Calculated properties

- trigonal Ba3Au2Zn2As4 (P-3m1, no. 164), +1.5% [1-100] uniaxial strain: DFT (PBEsol) lowest optical phonon at the zone centre (negative if imaginary) 31.80 cm⁻¹